First-principles data

Crystal & Space group & Functional & Result \\
\hline
magnesium vanadium oxide (MgV2O4) & P-1 & r2SCAN+U & electron density-of-states effective mass 3.4 mₑ; effective density of states for electrons at T = 300 K 1.6e+20 cm⁻³; energy offset of the next same-spin conduction band 0.56 eV; m_h* 4.4 mₑ; valence band DOS mass 7.6 mₑ; effective density of states in the valence band at 300 K 5.2e+20 cm⁻³ \\
ZnCu2GeTeS3 & Cm & perturbation theory (r2SCAN) & high-frequency dielectric constant ε_∞ used in the AMSET calculation 9.7 \\